When electrons in the conduction band of SrMgS2O8 (R-3, #148) is calculated with HSE06+SOC, the highest power factor over relaxation time (300 K) is 2.9 ×10¹⁰ W/(m K² s), the highest power factor over relaxation time (600 K) is 7.9 ×10¹⁰ W/(m K² s) and the highest power factor over relaxation time (900 K) is 18 ×10¹⁰ W/(m K² s). When holes in CdIn2SnAs4 (I-42m) is calculated with HSE06+SOC, the highest power factor over relaxation time (300 K) is 7.3 ×10¹⁰ W/(m K² s), the highest power factor over relaxation time (600 K) is 27 ×10¹⁰ W/(m K² s) and the highest power factor over relaxation time (900 K) is 52 ×10¹⁰ W/(m K² s). We ran r2SCAN+SOC on positive charge carriers (holes) in NiMgCaH4 (P213, #198) and found that its highest power factor over relaxation time (300 K) is 33 ×10¹⁰ W/(m K² s), its highest power factor over relaxation time (600 K) is 39 ×10¹⁰ W/(m K² s) and its highest power factor over relaxation time (900 K) is 41 ×10¹⁰ W/(m K² s). When electrons in the conduction band of LuRbSe2 (R-3m, #166) is calculated with r2SCAN+SOC, the highest power factor over relaxation time (300 K) is 12 ×10¹⁰ W/(m K² s), the highest power factor over relaxation time (600 K) is 34 ×10¹⁰ W/(m K² s) and the highest power factor over relaxation time (900 K) is 61 ×10¹⁰ W/(m K² s). We ran HSE06+SOC on positive charge carriers (holes) in MgCaSr2Se4 (P2/m, #10) and found that its highest power factor over relaxation time (300 K) is 5.3 ×10¹⁰ W/(m K² s), its highest power factor over relaxation time (600 K) is 15 ×10¹⁰ W/(m K² s) and its highest power factor over relaxation time (900 K) is 26 ×10¹⁰ W/(m K² s). We ran r2SCAN+SOC on electrons in Sm4N2S3 (C2/m) and found that its highest power factor over relaxation time (300 K) is 9.9 ×10¹⁰ W/(m K² s), its highest power factor over relaxation time (600 K) is 19 ×10¹⁰ W/(m K² s) and its highest power factor over relaxation time (900 K) is 26 ×10¹⁰ W/(m K² s). We ran r2SCAN+SOC on positive charge carriers (holes) in Li2SiF6 (P321, #150) (remark: The holes are so heavy that they may hop rather than move in bands, which the calculation assumes) and found that its highest power factor over relaxation time (300 K) is 8.0 ×10¹⁰ W/(m K² s), its highest power factor over relaxation time (600 K) is 6.6 ×10¹⁰ W/(m K² s) and its highest power factor over relaxation time (900 K) is 5.6 ×10¹⁰ W/(m K² s). When electrons in BiTa2O6F (Imma) is calculated with r2SCAN+SOC, the highest power factor over relaxation time (300 K) is 6.2 ×10¹⁰ W/(m K² s), the highest power factor over relaxation time (600 K) is 16 ×10¹⁰ W/(m K² s) and the highest power factor over relaxation time (900 K) is 25 ×10¹⁰ W/(m K² s).